| Crystal | Symmetry | Method | Result |
|---|---|---|---|
| Na3Ba2Cu2 | Cmmm | rev-vdW-DF2 | volume of the unit cell (Z = 2) 482.0 Å³ |
| Tl2CrFCl3 | Immm | PBEsol | cell volume V (14 atoms) 328.6 Å³; volume per atom 23.47 Å³ |